Calculated properties

linnaeite (Co3S4), at 300 K
functional: DFT (r2SCAN)
lattice heat conductivity: 35 W/mK
lattice thermal conductivity without isotope scattering: 36 W/mK
lattice thermal conductivity κ_L for 100 nm grains: 14 W/mK
phononic thermal diffusivity: 15 mm²/s
isochoric heat capacity per unit volume: 2.36 MJ/(m³ K)
heat-capacity-weighted anharmonic linewidth (% of frequency): 0.39

rhombohedral Li3ScSe3 [R-3]
functional: DFT (r2SCAN)
energy above hull (E_hull): 51 meV per atom
energy of cohesion: 3.94 eV atom⁻¹
ρ: 3.52 g cm⁻³